compound & symmetry & method & remark & result \\
\hline
Na₃O₁₂Te₂V₂ & #1 & r2SCAN & - & volume of the unit cell (19 atoms) 263.5 Å³; volume per atom 13.87 Å³ \\
MgO₆TaV & #8 & PBEsol & - & volume of the unit cell (Z = 2) 209.3 Å³ \\
Cu₃O₅Zr & #4 & r2SCAN & - & volume of the unit cell 780.5 Å³; number of formula units Z 8 \\
CoNiAl2 & P4/mmm & PBE & - & volume of the unit cell 47.62 Å³; number of atoms in the cell 4 \\
hexagonal diamond Si & - & PBE & - & volume of the unit cell 81.58 Å³; number of atoms in the cell 4 \\
stannite Cu₂HgSiTe₄ & #121 & LDA & - & volume of the unit cell 432.5 Å³; number of formula units Z 2; volume per atom 27.03 Å³ \\
Br₃Cl₆K₃Mo₂ & #1 & r2SCAN+U+rVV10 & - & volume of the unit cell (14 atoms) 393.4 Å³ \\
Hf₂O₆Ti & #14 & r2SCAN & - & volume of the unit cell (36 atoms) 400.3 Å³ \\
EuLiPSe₄ & #40 & RPBE & it relaxed far from the starting structure & volume of the unit cell 875.8 Å³; number of atoms in the cell 28 \\
C15 Cr₂Nb & #227 & AM05 & - & volume of the unit cell (Z = 8) 322.7 Å³ \\
AuF₆Pt & #15 & r2SCAN & - & volume of the unit cell (32 atoms) 482.6 Å³ \\
K2TaNbS6 & Pmm2 & MACE-MPA-0 (machine-learned potential) & - & volume of the unit cell (10 atoms) 252.8 Å³ \\